{"compound": "Na2Li2P2S6", "space_group": "#12", "method": "DFT (r2SCAN)", "E_hull [meV per atom]": 18, "E_coh [eV per atom]": 3.48, "D_calc [g cm⁻³]": 2.05}
{"compound": "MgHg4S5", "space_group": "#156", "system": "(11-20) slab, outermost layer MgHg4S5, subsurface MgHg4S5", "method": "r²SCAN+rVV10", "perpendicular relaxation of the outermost magnesium atoms away from the slab's central plane [Å]": -0.79}
{"compound": "MgRuCuZn", "space_group": "#47", "method": "DFT (r2SCAN)", "position of the reflectivity dip [nm]": 410, "reflectance at the dip minimum [%]": 48}
{"compound": "Ba5Sb2O2", "space_group": "#123", "method": "HSE06 + spin-orbit coupling", "intrinsic σ/τ at 600 K [×10¹⁸ per Ω m s]": 0.0031, "intrinsic σ/τ at 900 K [×10¹⁸ per Ω m s]": 0.053}
{"compound": "LiAsI4", "space_group": "C2/c", "method": "r²SCAN+rVV10", "E_hull [meV per atom]": 26, "E_coh [eV per atom]": 2.31, "D_calc [g cm⁻³]": 4.78, "DFT+SOC formation energy [eV per atom]": -0.551}
{"compound": "lead hexafluorozirconate (PbZrF6)", "space_group": "#225", "method": "DFT (r2SCAN)", "electron effective mass [m_e]": 1.50}
{"compound": "Ag2InGaSe4", "space_group": "I-4", "system": "Ga on In's site, in the growth that favours it most", "method": "r²SCAN+rVV10 with HSE06 band edges", "E_form (E_F at midgap) [eV]": 0.05}
{"compound": "Ca3ZnON2", "space_group": "#123", "system": "mobile electrons", "method": "r²SCAN + spin-orbit coupling", "remark": "The undoped crystal's own electrons and holes change the coefficient by 10 μV/K or more up to 10¹⁹ per cm³ at 900 K, and the second set's often at heavier doping and lower temperature too. Those values hang on the gap, and on giving electrons and holes the same relaxation time. r2SCAN usually makes a gap too narrow. HSE06 gives these bands a gap of 1.47 eV", "Seebeck coefficient (1e+18 cm⁻³ doping, 900 K) [μV/K]": -156, "Seebeck coefficient (1e+19 cm⁻³ doping, 900 K) [μV/K]": -483, "Seebeck coefficient (1e+20 cm⁻³ doping, 900 K) [μV/K]": -326, "Seebeck coefficient (1e+21 cm⁻³ doping, 900 K) [μV/K]": -137}
{"compound": "V2InC", "space_group": "R-3m", "method": "DFT (r2SCAN)", "average volume of vanadium atoms by Bader partitioning [Å3]": 10.1, "average volume of indium atoms by Bader partitioning [Å3]": 22.1, "average volume of carbon atoms by Bader partitioning [Å3]": 11.3}
{"compound": "BaCaMnS3", "space_group": "#62", "method": "r²SCAN shifted to the HSE06 gap", "long-wavelength limit of the optical refractive index n_∞": 2.26, "electronic contribution to the dielectric constant": 5.09, "optical constant n at 589 nm": 2.37, "optical anisotropy Δn in the long-wavelength limit": 0.010, "birefringence at 589 nm": 0.020, "lowest photon energy with direct absorption coefficient α_dir ≥ 1 μm⁻¹ [eV]": 3.19}
{"compound": "orthorhombic BiSbSe3", "space_group": "#62", "system": "point defect Te(Sb), at the allowed chemical potentials that minimize its formation energy", "method": "r²SCAN+rVV10 with HSE06 band edges", "E_form (E_F at midgap) [eV]": 0.20}
{"compound": "CaLa4Si3O13", "space_group": "P63", "method": "DFT (r2SCAN)", "formation energy [eV per atom]": -3.57}
{"compound": "Pt4InP", "space_group": "P4/mmm", "method": "DFT (r2SCAN)", "volume [Å3/atom]": 17.4}
{"compound": "V6MoRh5", "space_group": "#10", "method": "DFT (r2SCAN)", "volume [Å3/atom]": 13.7}
{"compound": "InAl3P3Sb", "space_group": "#156", "method": "DFT (LDA)", "θ_D^el [K]": 375.3}
{"compound": "Li3CuU2Se6", "space_group": "P-1", "method": "DFT (r2SCAN)", "abs(m_spin) on U (SOC) [μB]": 1.89, "net spin moment with SOC [μB per formula unit]": 3.79}
{"compound": "AuGaI4", "space_group": "I-4", "system": "on the lattice of AgGaI4", "method": "M06-SX", "calculated band gap [eV]": 3.17}
{"compound": "Sc5In2Bi", "space_group": "#140", "method": "DFT (r2SCAN)", "D(E_F) with spin-orbit interaction [per eV per atom]": 0.69}
{"compound": "ScCo4Sn4Ge2", "space_group": "#121", "method": "r²SCAN + spin-orbit coupling", "spin magnetization [T]": 0.07}
{"compound": "CsMnBi", "space_group": "P4/nmm", "method": "r²SCAN+rVV10", "E_hull [meV per atom]": 0.0, "E_coh [eV per atom]": 2.66, "D_calc [g cm⁻³]": 6.25, "DFT+SOC formation energy [eV per atom]": -0.374}
{"compound": "RbHgF3", "space_group": "P63cm", "method": "hybrid DFT (HSE06)", "calculated band gap [eV]": 4.11}
{"compound": "Hg4ZnS5", "space_group": "#119", "system": "same cell size and shape as Cd4ZnS5", "method": "r²SCAN+rVV10", "calculated band gap [eV]": 0.18}
{"compound": "YGe3N3", "space_group": "P21/c", "method": "DFT (r2SCAN)", "formation energy [eV per atom]": -0.57}
{"compound": "HfTaMo14", "space_group": "Cmmm", "method": "DFT (r2SCAN)", "nearest-neighbour spacing d(Mo–Mo) [Å]": 2.69, "Hf–Mo nearest-neighbor distance [Å]": 2.75, "Ta–Mo nearest-neighbor distance [Å]": 2.75}